DFT results

Within rev-vdW-DF2, WReS4 (No. 187) is found to have a volume of the conventional unit cell of 106.9 Å³ and a number of formula units Z of 1.
Within TM, TaRu (Cmmm) is found to have a volume of the conventional unit cell of 125.4 Å³ and a number of formula units Z of 4.
PuGa2 (No. 191) was studied in HSE (remark: doubtful: it relaxed to a cell whose proportions differ from the given one's by over 8%), where its volume of the conventional unit cell (3 atoms) equals 62.91 Å³.
Ca2Ni4AgAs3 (P-4m2) was studied in GGA-PBEsol, where its volume of the conventional unit cell equals 160.7 Å³, its number of atoms in the cell equals 10 and its volume per atom equals 16.07 Å³.
Within rSCAN, SiSn (No. 69) is found to have a volume of the conventional unit cell of 454.7 Å³ and a number of atoms in the cell of 16.
Within r2SCAN+rVV10, Ni2PdCl6 (No. 11) is found to have a volume of the conventional unit cell (18 atoms) of 366.7 Å³.
Sc6GeSe5 (No. 12) was studied in r²SCAN, where its volume of the conventional unit cell equals 493.4 Å³, its number of formula units Z equals 2 and its volume per atom equals 20.56 Å³.
InRhS3 (I41/amd) was studied in r²SCAN, where its volume of the conventional unit cell (Z = 16) equals 1672 Å³.
Within r²SCAN, Zr13Co14Pb7Te6 (No. 146) is found to have a volume of the conventional unit cell (hexagonal axes) of 2250 Å³, a number of formula units Z of 3 and a volume per atom of 18.75 Å³.
Li3YSc2Si3 (No. 38) was studied in GGA-PBE, where its volume of the conventional unit cell (18 atoms) equals 324.5 Å³.
Within r²SCAN, LiPdF6 (No. 148) is found to have a volume of the conventional unit cell (hexagonal axes, Z = 3) of 278.6 Å³.
δ-NiIn (No. 221) was studied in r²SCAN, where its volume of the conventional unit cell equals 30.20 Å³ and its number of formula units Z equals 1.
Within r²SCAN, MgTaPd14 (No. 123) is found to have a volume of the conventional unit cell (16 atoms) of 241.1 Å³.
Ga4BiSb3 (I4mm) was studied in rVV10, where its volume of the conventional unit cell equals 437.8 Å³ and its number of formula units Z equals 2.
Within PET-OMat-S (machine-learned potential), PtAl4Pb (No. 123) (remark: doubtful: it relaxed to a cell whose proportions differ from the given one's by over 8%) is found to have a volume of the conventional unit cell of 127.8 Å³ and a number of formula units Z of 1.
Ni5Ag2Sb (No. 139) was studied in HSE, where its volume of the conventional unit cell equals 211.4 Å³ and its number of atoms in the cell equals 16.